DFT results

Calculations on C₂₄H₂₆Co (space group P-1, No. 2) with r2SCAN+rVV10 yield an other spins edge below the valence band top of 0.69 eV and an other spins edge above the conduction band bottom of 0.05 eV.
Calculations on CsCaPuF₆ (space group Imma, No. 74) with r2SCAN+U yield an other spins edge below the valence band top of 4.31 eV and an other spins edge above the conduction band bottom of 0.39 eV.
Calculations on La₆OsO₁₂ (space group R-3, No. 148) with r²SCAN yield an other spins edge below the valence band top of 1.16 eV and an other spins edge above the conduction band bottom of 0.59 eV.
Calculations on Sc₂VO₅ (space group Pna2₁, No. 33) with r2SCAN+U yield an other spins edge below the valence band top of 1.68 eV and an other spins edge above the conduction band bottom of 0.81 eV.
With r2SCAN+rVV10, we obtain for C30H40CoN6 (space group P-1) an other spins edge below the valence band top of 0.34 eV and an other spins edge above the conduction band bottom of 0.88 eV.
With r2SCAN+U, we obtain for LiScVF₆ (space group P4₂nm, No. 102) an other spins edge below the valence band top of 4.97 eV and an other spins edge above the conduction band bottom of 0.04 eV.
With r2SCAN+U, we obtain for KNpVCl₆ (space group P-31c, No. 163) an other spins edge below the valence band top of 2.47 eV and an other spins edge above the conduction band bottom of 0.76 eV.
Calculations on NaCuAlF₆ (space group C2/c, No. 15) with r2SCAN+U yield an other spins edge below the valence band top of 0.53 eV and an other spins edge above the conduction band bottom of 3.25 eV.
Calculations on Gd₃FeO₆ (space group Cmc2₁, No. 36) with r2SCAN+U yield an other spins edge below the valence band top of 0.00 eV and an other spins edge above the conduction band bottom of 1.10 eV.
Calculations on Li₄CrGeO₆ (space group C2, No. 5) with r2SCAN+U yield an other spins edge below the valence band top of 0.82 eV and an other spins edge above the conduction band bottom of 1.55 eV.
With r²SCAN, we obtain for LiHgPdF₆ (space group P4₂nm, No. 102) an other spins edge below the valence band top of 0.80 eV and an other spins edge above the conduction band bottom of 0.52 eV.
With r2SCAN+rVV10, we obtain for C₁₄H₁₂CuN₂O₈S₂ (space group P-1, No. 2) an other spins edge below the valence band top of 0.11 eV and an other spins edge above the conduction band bottom of 1.40 eV.
With r2SCAN+U, we obtain for Ba₂MgMo₄O₁₀(SeO₃)₄ (space group P1, No. 1) an other spins edge below the valence band top of 1.47 eV and an other spins edge above the conduction band bottom of 0.04 eV.
Calculations on KCaMoF₆ (space group P-31c, No. 163) with r2SCAN+U yield an other spins edge below the valence band top of 3.16 eV and an other spins edge above the conduction band bottom of 0.21 eV.
Calculations on Fe₆O₇F₅ (space group C2, No. 5) with r2SCAN+U yield an other spins edge below the valence band top of 0.15 eV and an other spins edge above the conduction band bottom of 1.21 eV.
With r2SCAN+U, we obtain for FrNpF₆ (space group P-1, No. 2) an other spins edge below the valence band top of 1.95 eV and an other spins edge above the conduction band bottom of 0.51 eV.